Simulation summary

Formula	Theory	Remark	Result
P6_3/mmc Ho (0001) on P6/mmm ZrB2 (10-11)	r²SCAN+rVV10	-	work of separation 3.22 J/m²; shortest distance across 2.56 Å; contact potential -0.81 eV
P4mm PbTiO3 (100) on P-4m2 AlInAs2 (100) [zincblende (110)]	r²SCAN+rVV10	-	work of separation 0.973 J/m²; shortest distance across 1.81 Å; interface dipole -1.45 eV
I4/mmm Pt2Si (100) on Pnma BiCuS2 (001)	r²SCAN+rVV10	this method failed a lab check: work of separation	work of separation 1.27 J/m²
I222 Ag2BaSnS4 (001) on Pnma NdBO3 (101)	r²SCAN+rVV10	-	work of separation 0.69 J/m²; shortest distance across 2.55 Å; interface dipole 1.10 eV
R-3m CaCN2(01-12) on Pn-3m SiC2N4(110)	r²SCAN+rVV10	-	work of separation 0.76 J/m²; shortest distance across 1.73 Å; interface dipole -0.79 eV
P-3m1 PtSe2 (0001) on P6_3/mmc NiAs (10-10)	r²SCAN+rVV10	-	work of separation 0.41 J/m²; shortest distance across 2.76 Å; contact potential -0.15 eV
P-3m1 PtSe2(0001) on Pnma NiSi(011)	r²SCAN+rVV10	-	work of separation 1.03 J/m²; shortest distance across 2.35 Å; contact potential 0.220 eV
C2/m In2Ge2O7 (010) on I4/mmm Ca2ZnN2 (001)	r²SCAN+rVV10	-	work of separation 1.63 J/m²; shortest distance across 2.12 Å; interface dipole 2.23 eV